Task: estimate the DFT-r2SCAN result for Mn6Co5Ni (Immm).
Answer: site moments (Ni) 0.90 μB

Task: estimate the DFT-r2SCAN result for intermetallic MnCoNi4 (Pmmm, No. 47).
Answer: site moments (Mn) 3.54 μB and site moments (Co) 2.03 μB

Task: estimate the r²SCAN+U+rVV10 result for potassium chromium chloride (K2CrCl6) (Fm-3m, No. 225).
Answer: site moments (Cr) 2.06 μB and site moments (Cl) -0.04 μB

Task: estimate the r²SCAN+rVV10 result for LaCeO2I2 (P4mm).
Answer: site moments (Ce) 0.94 μB

Q: What does r²SCAN+rVV10 give for TiSbSe3 (Pnma, No. 62)?
A: The site moments (Ti) is 0.78 μB and the site moments (Sb) is 0.03 μB.

Task: estimate the r²SCAN+U result for lithium barium neptunium fluoride (LiBaNpF8) (P1, No. 1).
Answer: site moments (Np) 1.75 μB

Task: estimate the r²SCAN+rVV10 result for C18H18N8NiO2 (P-1, No. 2).
Answer: site moments (Ni) 1.65 μB

Task: estimate the r²SCAN+U result for NiAmAtO6 (P312).
Answer: site moments (Ni) 1.61 μB, site moments (Am) 4.36 μB and site moments (O) -0.10 μB

Q: What does DFT-r2SCAN give for lanthanum niobium iridium silicide (La2NbIr4Si3) (P-4m2, No. 115)?
A: The site moments (Nb) is 0.11 μB.